Calculated properties

Zr3Ni4Si2 (P-62m)
functional: r2SCAN
interband part of Im ε(ω) at a photon energy of 3 eV: 17
interband part of Im ε(ω) at a photon energy of 5 eV: 8.5

TaCr4Ga (F-43m)
functional: r2SCAN
net magnetic moment μ: 0.00 μ_B/atom

TaNbWMn (F-43m)
functional: r2SCAN
reflectance dip wavelength: 670 nm
reflectivity at the bottom of the spectral dip: 53 %

CdSiAsP (I2_12_12_1)
functional: r2SCAN
powder SHG coefficient: 82.2 pm/V
largest second-harmonic generation d coefficient for all-parallel polarisations: 112 pm/V
Miller coefficient: 0.098 pm/V